Computed values

formula, symmetry, functional, remark, magnetic moment per formula unit [μB]
Mn₂NiAl₃, P4/mmm, vdW-DF-cx, other calculations of this phase find no net moment, 4.15
ScTiFe₄, F-43m, DFT-LDA, doubtful, 5.58
Mn3ZnSeTe3, P3m1, DFT (PBEsol), another spin order may be lower, 14.79
Ba₂CuOsO₆, I4/mmm, r2SCAN meta-GGA, -, 2.59
alpha-ThNi₂P₂, -, r2SCAN meta-GGA, -, 0.00
Li₂WTcO₆, R3, r²SCAN+U, -, 0.00
SrMg₁₇Zn₁₈Se₁₈S₁₈, P3m1, r²SCANh, -, 0.00
Sc3CuC, Pm-3m, r²SCAN+rVV10, -, 1.65
orthorhombic BaCu₂S₂, -, r²SCAN+rVV10, -, 0.00
D019 Fe₃Ga, P6₃/mmc, r2SCAN meta-GGA, -, 7.38
ThNF, Pnma, optB86b-vdW, -, 0.00
BaCr2O5, Pmmn, AK13, -, 0.00
Ag₂FeSiS₄, Pmn2₁, r2SCAN meta-GGA, -, 0.00
TiBr₃, P-1, r²SCAN+rVV10, -, 0.00
NaTl-type NaIn, -, r2SCAN meta-GGA, -, 0.00
MnCoFe₅Ni, P4/mmm, DFT (PBE), another spin order may be lower, 17.33